Computed values

## Sr3Au2 in R-3
DFT (r2SCAN) results
isochoric heat capacity (50 K): 84.0 J/(mol K)
isochoric heat capacity (100 K): 111.5 J/(mol K)
isochoric heat capacity (200 K): 121.0 J/(mol K)
isochoric heat capacity (298 K): 123.0 J/(mol K)
isochoric heat capacity (600 K): 124.5 J/(mol K)
isochoric heat capacity (1000 K): 124.5 J/(mol K)

## Zn4Se3S in R3m
DFT (r2SCAN) results
isochoric heat capacity (50 K): 60.8 J/(mol K)
isochoric heat capacity (100 K): 124.8 J/(mol K)
isochoric heat capacity (200 K): 173.6 J/(mol K)
isochoric heat capacity (298 K): 187.2 J/(mol K)
isochoric heat capacity (600 K): 196.0 J/(mol K)
isochoric heat capacity (1000 K): 198.4 J/(mol K)

## Ba₂SrRuO₆ in #87
DFT (r2SCAN) results
isochoric heat capacity (50 K): 60 J/(mol K)
isochoric heat capacity (100 K): 116 J/(mol K)
isochoric heat capacity (200 K): 180 J/(mol K)
isochoric heat capacity (298 K): 210 J/(mol K)
isochoric heat capacity (600 K): 238 J/(mol K)
isochoric heat capacity (1000 K): 245 J/(mol K)

## Y₂Co₃Al in #166
DFT (r2SCAN) results
energy above hull: 48 meV/atom
cohesive energy: 4.55 eV/atom
states at Fermi level: 0.66 per eV per atom
unenhanced Sommerfeld coefficient: 9.42 mJ/(mol K²)
density: 6.28 g/cm³

## V3Rh4Ge in P21
DFT (r2SCAN) results
energy above hull: 32 meV/atom
cohesive energy: 5.43 eV/atom
states at Fermi level: 0.32 per eV per atom
unenhanced Sommerfeld coefficient: 6.08 mJ/(mol K²)
density: 9.67 g/cm³

## rock-salt RbH in Fm-3m
PET-OMAD-S (machine-learned potential) results
remark: doubtful
mean linear thermal expansion coefficient at 300 K: 32.08 10⁻⁶/K
mean Grüneisen parameter at 300 K: 1.078
heat capacity at constant pressure at 300 K: 39.96 J/(mol K)
entropy at 298.15 K: 64.96 J/(mol K)

## ZrRhCo₄ in #216
PBEsol+DMFT results
electronic heat capacity coefficient γ: 80.22 mJ/(mol K²)

## NiWS4 in P2/c
PBEsol+DMFT results
electronic heat capacity coefficient γ: 9.894 mJ/(mol K²)

## VSnPt2Se8 in C2/m
PBEsol+DMFT results
electronic heat capacity coefficient γ: 47.48 mJ/(mol K²)

## AgCoPdO4 in Imma
r²SCAN+U results
vibrational entropy (50 K): 9.8 J/(mol K)
vibrational entropy (100 K): 32.2 J/(mol K)
vibrational entropy (200 K): 80.5 J/(mol K)
vibrational entropy (298 K): 126.0 J/(mol K)
vibrational entropy (600 K): 228.9 J/(mol K)
vibrational entropy (1000 K): 313.6 J/(mol K)

## melt-quenched amorphous (ZrO₂)₀.₉₄(HfO₂)₀.₀₆
r²SCAN+rVV10 results
remark: a learned potential made the glass
vibrational entropy at 300 K: 2.26 k_B per atom
zero-point energy: 68.2 meV/atom

## Ti2AlN in R3m
DFT (r2SCAN) results
electron phonon coupling lambda: 0.27
three lowest branches share of lambda: 27 %
superconducting temperature: 0.00 K
superconducting temperature anisotropic: 0.00 K
Sommerfeld coefficient with phonon enhancement: 5.2 mJ/(K² mol of formula units)
states of both spins at Fermi level: 0.43 per eV per atom
measured: Ti2AlN (MAX phase, P63/mmc): Sommerfeld coefficient = 5.92 mJ/(mol K²) (low-temperature heat capacity)